Simulation summary

Compound; Symmetry; Theory; Result
Pb2TeSe; P4mm; DFT-PBEsol; unit cell volume (4 atoms) 118.1 Å³
Rb5NaO2Te; P4/mmm; DFT (LDA); "unit cell volume 295.3 Å³; number of formula units Z 1"
rock-salt ScP; Fm-3m; DFT-PBEsol; "unit cell volume 145.0 Å³; number of atoms in the cell 8"
tetragonal double perovskite strontium zinc tungstate; -; r²SCAN+D3(BJ)-ATM; "unit cell volume 247.8 Å³; number of atoms in the cell 20"
cubic boron monophosphide; -; DFT (LDA); "unit cell volume 90.35 Å³; number of formula units Z 4"
NbTaC2; R-3m; DFT-HSE06; "unit cell volume (hexagonal axes) 132.3 Å³; number of formula units Z 3"
Rh3NiAl4; P4/mmm; AM05; unit cell volume (8 atoms) 102.2 Å³
CaRh4P3; P4/mmm; SOGGA; unit cell volume (Z = 1) 116.4 Å³